Calculated properties

Task: estimate the r²SCAN result for orthorhombic ZrV3C in Pnma.
Answer: formation energy relative to the convex hull 100 meV/atom, cohesion energy 5.78 eV atom⁻¹, electronic density of states at the Fermi level N(E_F) 0.85 per eV per atom, bare linear specific-heat coefficient γ_b 10.00 mJ/(mol K²) and calculated density 6.54 g/cm³

Task: estimate the r²SCAN result for orthorhombic La2NiNpS5 in Cmc21.
Answer: formation energy relative to the convex hull 65 meV/atom, cohesion energy 5.53 eV atom⁻¹, electronic density of states at the Fermi level N(E_F) 0.39 per eV per atom, bare linear specific-heat coefficient γ_b 8.37 mJ/(mol K²), calculated density 6.05 g/cm³ and energy of formation including the spin-orbit interaction -1.997 eV atom⁻¹

Q: What does r²SCAN give for orthorhombic Sc3Zr3In2 in Pmmm?
A: The formation energy relative to the convex hull is 44 meV/atom, the cohesion energy is 4.54 eV atom⁻¹, the electronic density of states at the Fermi level N(E_F) is 0.72 per eV per atom, the bare linear specific-heat coefficient γ_b is 13.52 mJ/(mol K²) and the calculated density is 5.84 g/cm³.

Task: estimate the PET-MAD, anharmonic (SCPH), at 300 K, on a structure that the potential relaxed and DFT didn't result for tetragonal TiNb4Mo3 in P4/mmm (temperature: 300).
Answer: equilibrium volume at 300 K (SCPH, MLIP) 17.20 A^3/atom and MLP-based SCPH phonon entropy S_ph at 300 K 256.8 J/(mol K)

Task: estimate the r²SCAN result for orthorhombic NiTiVS4 in Imma.
Answer: formation energy relative to the convex hull 11 meV/atom, cohesion energy 4.87 eV atom⁻¹, electronic density of states at the Fermi level N(E_F) 0.33 per eV per atom, bare linear specific-heat coefficient γ_b 5.53 mJ/(mol K²) and calculated density 3.97 g/cm³

Q: What does PBEsol+DMFT give for Zr3Ru2Sn3 in P-62m?
A: The γ is 8.736 mJ/(mol K²).

Q: What does r²SCAN give for tetragonal Zr2RhGa2 in P4/mbm?
A: The formation energy relative to the convex hull is 39 meV/atom, the cohesion energy is 5.29 eV atom⁻¹, the electronic density of states at the Fermi level N(E_F) is 0.51 per eV per atom, the bare linear specific-heat coefficient γ_b is 5.95 mJ/(mol K²) and the calculated density is 8.01 g/cm³.

Task: estimate the PBEsol+DMFT result for orthorhombic Ta2VGe6 in C222.
Answer: γ 13.869 mJ/(mol K²)